First-principles data

With HSE06 with independent particles, at 193 nm, we obtain for elpasolite K2NaScF6 [Fm-3m] a birefringence at 193 nm, if that lies below the direct gap, on HSE06's bands of 0.000 and a refractive index at 193 nm, if that lies below the direct gap, on HSE06's bands of 1.49.